Simulation summary

crystal, symmetry, method, remark, total magnetization per formula unit [μ_B]
LaOsSi3, I4mm, r²SCAN, -, 0.00
AlSiCN, Pmn21, r²SCAN, -, 0.00
CsScSi2O5(OH)2, P21, r²SCAN+rVV10, -, 0.00
Li2Mg2Pt, R-3m, r²SCAN+rVV10, -, 0.00
Ge3Te4, R-3m, r²SCAN+rVV10, -, 0.00
CuBe4O4F, P-3m1, r²SCAN+U, -, 0.00
CoAu2InSn, P3m1, GGA-PBE, another spin order may be lower, 1.57
WRhNi6, I4/mmm, HSE, -, 4.58
NiGa2O4, P-3m1, r²SCAN+rVV10, another spin order may be lower, 2.00
Y8Sn5Sb, I-4, r²SCAN, -, 0.87
Ru3Co4Ni, Amm2, revPBE, another spin order may be lower, 5.91
Fe3Pt4Cu2, C2/m, r²SCAN, -, 10.86